Computed values

## Sr$_2$Ag$_4$In$_3$Al in P$\bar{4}$m2, tetragonal
DFT (r2SCAN) results
EFG V$_{zz}$ (Sr): 1.75 ×10²¹ V/m²
EFG asymmetry (Sr): 0.14
magnitude of the Sr quadrupole coupling constant: 12.9 MHz
highest nuclear quadrupole resonance frequency of strontium: 2.14 MHz
EFG V$_{zz}$ (Al): -1.07 ×10²¹ V/m²
EFG asymmetry (Al): 0.00

## BaHfH6 in P2/c
DFT (r2SCAN) results
EFG V$_{zz}$ (Ba): -13.5 ×10²¹ V/m²
EFG asymmetry (Ba): 0.61
magnitude of the Ba quadrupole coupling constant: 77.2 MHz
highest nuclear quadrupole resonance frequency of barium: 41.0 MHz
EFG V$_{zz}$ (Hf): 27.1 ×10²¹ V/m²
EFG asymmetry (Hf): 0.46

## Yb$_2$Pd$_2$Cd in P4/mbm, tetragonal
DFT (r2SCAN) results
EFG V$_{zz}$ (Pd): 8.61 ×10²¹ V/m²
EFG asymmetry (Pd): 0.12
magnitude of the Pd quadrupole coupling constant: 137 MHz
highest nuclear quadrupole resonance frequency of palladium: 41.1 MHz
EFG V$_{zz}$ (Cd): 11.1 ×10²¹ V/m²
EFG asymmetry (Cd): 0.00

## Cs$_3$K(TeO$_3$)$_2$ in P$\bar{3}$m1, trigonal
r2SCAN+rVV10 results
EFG V$_{zz}$ (K): -0.97 ×10²¹ V/m²
EFG asymmetry (K): 0.00
magnitude of the K quadrupole coupling constant: 1.41 MHz
highest nuclear quadrupole resonance frequency of potassium: 0.705 MHz
EFG V$_{zz}$ (Te): -37.0 ×10²¹ V/m²
EFG asymmetry (Te): 0.00

## YScSe3 in Imm2
r2SCAN+rVV10 results
EFG V$_{zz}$ (Y): -0.36 ×10²¹ V/m²
EFG asymmetry (Y): 0.99
EFG V$_{zz}$ (Sc): 1.54 ×10²¹ V/m²
EFG asymmetry (Sc): 0.28
magnitude of the Sc quadrupole coupling constant: 8.21 MHz
highest nuclear quadrupole resonance frequency of scandium: 1.75 MHz

## Sc2CoNiAl in Imm2
DFT (r2SCAN) results
EFG V$_{zz}$ (Al): 3.83 ×10²¹ V/m²
EFG asymmetry (Al): 0.54
magnitude of the Al quadrupole coupling constant: 13.6 MHz
highest nuclear quadrupole resonance frequency of aluminum: 3.87 MHz

## LaCoNiAs$_2$ in P4/nmm, tetragonal
DFT (r2SCAN) results
EFG V$_{zz}$ (La): -0.68 ×10²¹ V/m²
EFG asymmetry (La): 0.00
magnitude of the La quadrupole coupling constant: 3.38 MHz
highest nuclear quadrupole resonance frequency of lanthanum: 0.724 MHz
EFG V$_{zz}$ (Co): -4.50 ×10²¹ V/m²
EFG asymmetry (Co): 0.00

## Ni$_4$BP in C2/c, monoclinic
DFT (r2SCAN) results
EFG V$_{zz}$ (B): 0.82 ×10²¹ V/m²
EFG asymmetry (B): 0.29
magnitude of the B quadrupole coupling constant: 0.805 MHz
highest nuclear quadrupole resonance frequency of boron: 0.408 MHz
EFG V$_{zz}$ (P): 3.86 ×10²¹ V/m²
EFG asymmetry (P): 0.44

## La$_6$RhIrIn$_2$ in R$\bar{3}$, rhombohedral
DFT (r2SCAN) results
EFG V$_{zz}$ (La): -4.83 ×10²¹ V/m²
magnitude of the La quadrupole coupling constant: 24.0 MHz
highest nuclear quadrupole resonance frequency of lanthanum: 4.88 MHz
EFG V$_{zz}$ (Rh): 1.45 ×10²¹ V/m²
EFG asymmetry (Rh): 0.00

## β-Cu$_2$P$_2$O$_7$ in C2/m, monoclinic
r2SCAN+U results
EFG V$_{zz}$ (Cu): -18.5 ×10²¹ V/m²
EFG asymmetry (Cu): 0.03
magnitude of the Cu quadrupole coupling constant: 98.3 MHz
highest nuclear quadrupole resonance frequency of copper: 49.1 MHz
EFG V$_{zz}$ (P): 6.40 ×10²¹ V/m²
EFG asymmetry (P): 0.28

## Ta3Nb2Ru in Imma
DFT (r2SCAN) results
EFG V$_{zz}$ (Ru): -3.99 ×10²¹ V/m²
EFG asymmetry (Ru): 0.11
magnitude of the Ru quadrupole coupling constant: 44.4 MHz
highest nuclear quadrupole resonance frequency of ruthenium: 13.3 MHz

## SrZnCoF$_6$ in P$\bar{3}$1c, trigonal
r2SCAN+U results
EFG V$_{zz}$ (F): -5.41 ×10²¹ V/m²
EFG asymmetry (F): 0.37

## Li$_2$Ge$_3$Br$_8$ in C2/m, monoclinic
r2SCAN+rVV10 results
EFG V$_{zz}$ (Li): -0.011 ×10²¹ V/m²
EFG asymmetry (Li): 0.92
magnitude of the Li quadrupole coupling constant: 0.010 MHz
highest nuclear quadrupole resonance frequency of lithium: 0.006 MHz

## Pd$_8$CuAu$_3$ in P1, triclinic
DFT (r2SCAN) results
EFG V$_{zz}$ (Cu): -0.22 ×10²¹ V/m²
EFG asymmetry (Cu): 0.57
magnitude of the Cu quadrupole coupling constant: 1.17 MHz
highest nuclear quadrupole resonance frequency of copper: 0.616 MHz

## AuSbSe in C2/c
r2SCAN+rVV10 results
EFG V$_{zz}$ (Sb): 19.2 ×10²¹ V/m²
EFG asymmetry (Sb): 0.66
magnitude of the Sb quadrupole coupling constant: 253 MHz
highest nuclear quadrupole resonance frequency of antimony: 70.7 MHz
EFG V$_{zz}$ (Se): 15.6 ×10²¹ V/m²
EFG asymmetry (Se): 0.91

## Ti3FePd2Al3 in P-62m
DFT (r2SCAN) results
EFG V$_{zz}$ (Pd): 1.06 ×10²¹ V/m²
EFG asymmetry (Pd): 0.00
magnitude of the Pd quadrupole coupling constant: 16.9 MHz
highest nuclear quadrupole resonance frequency of palladium: 5.08 MHz
EFG V$_{zz}$ (Al): 0.68 ×10²¹ V/m²
EFG asymmetry (Al): 0.05